## orthorhombic BaMnF5 [P212121], calculated at 300 K
r2SCAN+U results
size of cubic forces relative to harmonic forces in per cent for classical thermal motion: 20
four-phonon scattering as a percentage of all scattering of heat-carrying phonons: 13
percent of lattice heat conduction due to interband phonon tunneling: 34

## orthorhombic Cs2AgNbS4 [Fddd], calculated at 300 K
r2SCAN+rVV10 results
size of cubic forces relative to harmonic forces in per cent for classical thermal motion: 20
four-phonon scattering as a percentage of all scattering of heat-carrying phonons: 24
percent of lattice heat conduction due to interband phonon tunneling: 22

## cubic FrY3F10 [Fm-3m], calculated at 300 K
DFT (r2SCAN) results
size of cubic forces relative to harmonic forces in per cent for classical thermal motion: 18
four-phonon scattering as a percentage of all scattering of heat-carrying phonons: 6
percent of lattice heat conduction due to interband phonon tunneling: 13

## Mg3ZnO4 [P-43m], at 600 K
DFT (r2SCAN) results
size of cubic forces relative to harmonic forces in per cent for classical thermal motion: 26
four-phonon scattering as a percentage of all scattering of heat-carrying phonons: 9
percent of lattice heat conduction due to interband phonon tunneling: 4

## monoclinic MgV2O6 [C2/c], calculated at 600 K
DFT (r2SCAN) results
size of cubic forces relative to harmonic forces in per cent for classical thermal motion: 22
four-phonon scattering as a percentage of all scattering of heat-carrying phonons: 41
percent of lattice heat conduction due to interband phonon tunneling: 37

## Sc2O2S [P-3m1], at 300 K
DFT (r2SCAN) results
size of cubic forces relative to harmonic forces in per cent for classical thermal motion: 14
four-phonon scattering as a percentage of all scattering of heat-carrying phonons: 5
percent of lattice heat conduction due to interband phonon tunneling: 1

## rhombohedral Sc2O3 [R-3c], calculated at 300 K
DFT (r2SCAN) results
size of cubic forces relative to harmonic forces in per cent for classical thermal motion: 14
four-phonon scattering as a percentage of all scattering of heat-carrying phonons: 4
percent of lattice heat conduction due to interband phonon tunneling: 3

## orthorhombic Te2SO7 [Pmn21], calculated at 300 K
r2SCAN+rVV10 results
size of cubic forces relative to harmonic forces in per cent for classical thermal motion: 13
four-phonon scattering as a percentage of all scattering of heat-carrying phonons: 15
percent of lattice heat conduction due to interband phonon tunneling: 15

## rhombohedral CdAlAsSe [R3m], calculated at 600 K
r2SCAN+rVV10 results
size of cubic forces relative to harmonic forces in per cent for classical thermal motion: 27
four-phonon scattering as a percentage of all scattering of heat-carrying phonons: 29
percent of lattice heat conduction due to interband phonon tunneling: 2

## monoclinic NiPdGaF6 [C2/c], calculated at 600 K
r2SCAN+U results
size of cubic forces relative to harmonic forces in per cent for classical thermal motion: 29
four-phonon scattering as a percentage of all scattering of heat-carrying phonons: 22
percent of lattice heat conduction due to interband phonon tunneling: 29

## BiAsO4 [I41/a], at 600 K
DFT (r2SCAN) results
size of cubic forces relative to harmonic forces in per cent for classical thermal motion: 20
four-phonon scattering as a percentage of all scattering of heat-carrying phonons: 24
percent of lattice heat conduction due to interband phonon tunneling: 34

## orthorhombic BaInP [Pnma], calculated at 300 K
r2SCAN+rVV10 results
size of cubic forces relative to harmonic forces in per cent for classical thermal motion: 21
four-phonon scattering as a percentage of all scattering of heat-carrying phonons: 5
percent of lattice heat conduction due to interband phonon tunneling: 3

## rhombohedral MgTe [R-3m], calculated at 600 K
r2SCAN+rVV10 results
size of cubic forces relative to harmonic forces in per cent for classical thermal motion: 30
four-phonon scattering as a percentage of all scattering of heat-carrying phonons: 22
percent of lattice heat conduction due to interband phonon tunneling: 2

## orthorhombic YMoN3 [Pmc21], calculated at 600 K
DFT (r2SCAN) results
size of cubic forces relative to harmonic forces in per cent for classical thermal motion: 18
four-phonon scattering as a percentage of all scattering of heat-carrying phonons: 13
percent of lattice heat conduction due to interband phonon tunneling: 14

## Zn2In2S5 [P63mc], at 300 K
r2SCAN+rVV10 results
size of cubic forces relative to harmonic forces in per cent for classical thermal motion: 20
four-phonon scattering as a percentage of all scattering of heat-carrying phonons: 9
percent of lattice heat conduction due to interband phonon tunneling: 4

## monoclinic PdNb2O6 [C2/c], calculated at 300 K
DFT (r2SCAN) results
size of cubic forces relative to harmonic forces in per cent for classical thermal motion: 15
four-phonon scattering as a percentage of all scattering of heat-carrying phonons: 5
percent of lattice heat conduction due to interband phonon tunneling: 7

## GaRuSbO6 [P42nm], at 300 K
DFT (r2SCAN) results
size of cubic forces relative to harmonic forces in per cent for classical thermal motion: 12
four-phonon scattering as a percentage of all scattering of heat-carrying phonons: 3
percent of lattice heat conduction due to interband phonon tunneling: 1

## MnV(PO4)2F2 [P-1], at 600 K
r2SCAN+U results
size of cubic forces relative to harmonic forces in per cent for classical thermal motion: 20
four-phonon scattering as a percentage of all scattering of heat-carrying phonons: 18
percent of lattice heat conduction due to interband phonon tunneling: 22

## orthorhombic MgSiAsP [I212121], calculated at 300 K
DFT (r2SCAN) results
size of cubic forces relative to harmonic forces in per cent for classical thermal motion: 17
four-phonon scattering as a percentage of all scattering of heat-carrying phonons: 7
percent of lattice heat conduction due to interband phonon tunneling: 1

## 3R-MoS2, calculated at 300 K
r2SCAN+rVV10 results
size of cubic forces relative to harmonic forces in per cent for classical thermal motion: 11
four-phonon scattering as a percentage of all scattering of heat-carrying phonons: 2
percent of lattice heat conduction due to interband phonon tunneling: 0.00

## tetragonal Ca2SeS [P4/mmm], calculated at 300 K
DFT (r2SCAN) results
size of cubic forces relative to harmonic forces in per cent for classical thermal motion: 16
four-phonon scattering as a percentage of all scattering of heat-carrying phonons: 12
percent of lattice heat conduction due to interband phonon tunneling: 1

## BaMgSn [Pnma], at 300 K
DFT (r2SCAN) results
size of cubic forces relative to harmonic forces in per cent for classical thermal motion: 19
four-phonon scattering as a percentage of all scattering of heat-carrying phonons: 10
percent of lattice heat conduction due to interband phonon tunneling: 4

## orthorhombic Nb2Co7 [Fmmm], calculated at 600 K
DFT (r2SCAN) results
size of cubic forces relative to harmonic forces in per cent for classical thermal motion: 19
four-phonon scattering as a percentage of all scattering of heat-carrying phonons: 15
percent of lattice heat conduction due to interband phonon tunneling: 7

## rhombohedral Ba4Mn3ZrO12 [R-3m], calculated at 300 K
r2SCAN+U results
size of cubic forces relative to harmonic forces in per cent for classical thermal motion: 14
four-phonon scattering as a percentage of all scattering of heat-carrying phonons: 7
percent of lattice heat conduction due to interband phonon tunneling: 7